RuBe3 (P63/mmc) / r2SCAN with the coupling to phonons / r2SCAN Sommerfeld coefficient 4.38 mJ/(mol K²)
tetragonal Ti-Nb-Cu compound Ti₂Nb₈Cu (I4/mmm) / r2SCAN with the coupling to phonons / r2SCAN Sommerfeld coefficient 72.09 mJ/(mol K²)
hexagonal Na-Sn compound NaSn₂ (P6/mmm) / r2SCAN with the coupling to phonons / r2SCAN Sommerfeld coefficient 4.57 mJ/(mol K²)
tetragonal Hf₂IrSi₂ (hafnium iridium silicide) (P4/mbm) / r2SCAN with the coupling to phonons / r2SCAN Sommerfeld coefficient 6.37 mJ/(mol K²)
hexagonal HfAs (hafnium arsenide) (P6₃/mmc) / r2SCAN with the coupling to phonons / r2SCAN Sommerfeld coefficient 3.01 mJ/(mol K²)
hexagonal La-Mg-Cd compound LaMgCd (P-6m2) / r2SCAN with the coupling to phonons / r2SCAN Sommerfeld coefficient 8.98 mJ/(mol K²)
rhombohedral PtZnGe (platinum zinc germanide) (R-3m) / r2SCAN with the coupling to phonons / r2SCAN Sommerfeld coefficient 2.91 mJ/(mol K²)
hexagonal Sr-Ni-Pt-Cu compound Sr₄NiPtCu₂ (P-6m2) / r2SCAN with the coupling to phonons / r2SCAN Sommerfeld coefficient 16.17 mJ/(mol K²)
hexagonal Y-Pd-In compound YPdIn (P-62m) / r2SCAN with the coupling to phonons / r2SCAN Sommerfeld coefficient 11.31 mJ/(mol K²)
cubic AlNb₁₂Sb₂Si (Fm-3) / r2SCAN with the coupling to phonons / r2SCAN Sommerfeld coefficient 98.56 mJ/(mol K²)
cubic NaCaPdH₆ (sodium calcium palladium hydride) (F-43m) / r2SCAN with the coupling to phonons / r2SCAN Sommerfeld coefficient 4.78 mJ/(mol K²)
Hf3Tc3ZnGe2 (P-62m) / r2SCAN with the coupling to phonons / r2SCAN Sommerfeld coefficient 19.10 mJ/(mol K²)
tetragonal AgBr₄Cl₂Cs₂Ge (I4/mmm) / r2SCAN with the coupling to phonons / r2SCAN Sommerfeld coefficient 8.02 mJ/(mol K²)
tetragonal Na₂PdH₅ (sodium palladium hydride) (P4/mmm) / r2SCAN with the coupling to phonons / r2SCAN Sommerfeld coefficient 1.46 mJ/(mol K²)
hexagonal Sb₃SeZr₅ (P6₃/mcm) / r2SCAN with the coupling to phonons / r2SCAN Sommerfeld coefficient 23.64 mJ/(mol K²)
trigonal Sc₃Zr₂S₄ (scandium zirconium sulfide) (P-3m1) / r2SCAN with the coupling to phonons / r2SCAN Sommerfeld coefficient 17.72 mJ/(mol K²)